Simulation summary

With DFT-r2SCAN, we obtain for NASICON-type AgHf2(PO4)3 a heat capacity at constant volume (50 K) of 72 J/(mol K), a heat capacity at constant volume (100 K) of 146 J/(mol K), a heat capacity at constant volume (200 K) of 241 J/(mol K), a heat capacity at constant volume (298 K) of 301 J/(mol K), a heat capacity at constant volume (600 K) of 389 J/(mol K) and a heat capacity at constant volume (1000 K) of 425 J/(mol K).
Calculations on HfPd2Cu [I4/mmm] with DFT-r2SCAN yield an energy above hull (E_hull) of 21 meV per atom, an energy of cohesion of 5.26 eV atom⁻¹, a N(E_F) of 0.37 per eV per atom, a γ_band of 3.48 mJ/(mol K²), a crystal density of 12.38 g/cc and a formation energy with SOC of -0.643 eV atom⁻¹.